DFT results

formula & symmetry & method & sizes of spin moments (with spin-orbit coupling, Pt) [μB] & net spin moment (with spin-orbit coupling) [μB per formula unit] \\
\hline
Ni$_2$PtCu & I-4m2 & r²SCAN & 0.27 & 1.79 \\